Computed values

Within HSE06 with r2SCAN's spin-orbit shift, MgAl2Se4/SnS2 bilayer (remark: unreliable, as it has next to no gap) is found to have a calculated energy gap of SnS2 of 2.457 eV and a calculated energy gap of MgAl2Se4 of 2.101 eV.
Within HSE06 with r2SCAN's spin-orbit shift, Bi2Se3 on In2Se3-oct is found to have a calculated energy gap of In2Se3-oct of 1.50 eV.
Within HSE06 with r2SCAN's spin-orbit shift, MgAl2Se4 on GaS is found to have a calculated energy gap of GaS of 3.297 eV and a calculated energy gap of MgAl2Se4 of 2.101 eV.